{"compound": "Rb2Er2PaTe6", "space_group": "C2/m, no. 12", "method": "r²SCAN+rVV10", "net moment without 4f moments [μB per formula unit]": 1, "magnetisation without 4f moments [T]": 0.027}
{"compound": "Tl3Nd2NpS6", "space_group": "C2/m, no. 12", "method": "r²SCAN+rVV10", "net moment without 4f moments [μB per formula unit]": 0.00}
{"compound": "Ho3CrB7", "space_group": "Cmcm, no. 63", "method": "DFT (r2SCAN)", "net moment without 4f moments [μB per formula unit]": 0.00}
{"compound": "PrScSi", "space_group": "I4/mmm, no. 139", "method": "DFT (r2SCAN)", "net moment without 4f moments [μB per formula unit]": 1, "magnetisation without 4f moments [T]": 0.16, "spin polarisation at Fermi level percent without 4f moments": 47}
{"compound": "TmAcNpO6", "space_group": "P-31c", "method": "DFT (r2SCAN)", "net moment without 4f moments [μB per formula unit]": 1, "magnetisation without 4f moments [T]": 0.079}
{"compound": "Pr5Si4", "space_group": "P41212", "method": "DFT (r2SCAN)", "net moment without 4f moments [μB per formula unit]": 1.96, "magnetisation without 4f moments [T]": 0.094, "spin polarisation at Fermi level percent without 4f moments": 21}
{"compound": "Sr2HoCu2GaO7", "space_group": "Ima2, no. 46", "method": "r²SCAN+U", "net moment without 4f moments [μB per formula unit]": 0.00}
{"compound": "Sm7Rh3", "space_group": "P6_3mc, no. 186", "method": "DFT (r2SCAN)", "net moment without 4f moments [μB per formula unit]": 0.43, "magnetisation without 4f moments [T]": 0.019}
{"compound": "Ho3Mn3Ga2Si", "space_group": "P-62m, no. 189", "method": "DFT (r2SCAN)", "net moment without 4f moments [μB per formula unit]": 0.00}
{"compound": "Er2FeGa8", "space_group": "P4/mmm", "method": "DFT (r2SCAN)", "net moment without 4f moments [μB per formula unit]": 0.00}